DFT results

Within r²SCAN+rVV10, Ga5As2Sb3 (I-4m2) is found to have a unit-cell volume of 519.7 Å³ and a number of atoms in the cell of 20.
Cr2Rh (Fd-3m) was studied in DFT (PBEsol), where its unit-cell volume (Z = 8) equals 287.0 Å³.
PdTeSe (Pmn21) was studied in DFT (PBEsol), where its unit-cell volume equals 134.7 Å³, its number of atoms in the cell equals 6 and its volume per atom equals 22.46 Å³.
Within SevenNet-0 (machine-learned potential), Ga2Al3As4Sb (R3m) is found to have a unit-cell volume (hexagonal axes) of 741.0 Å³ and a number of formula units Z of 3.
Sb3N5 (Cmcm) was studied in DFT (PBEsol), where its unit-cell volume equals 439.9 Å³ and its number of atoms in the cell equals 32.
Ag4SO (P-43m) was studied in SevenNet-l3i5 (machine-learned potential), where its unit-cell volume (Z = 1) equals 135.2 Å³.
ZrNb4O8 (P63/mmc) was studied in r2SCAN meta-GGA, where its unit-cell volume equals 316.9 Å³ and its number of formula units Z equals 2.
Within PET-OMat-S (machine-learned potential), delta′-NbN (P63/mmc) is found to have a unit-cell volume (Z = 2) of 43.72 Å³.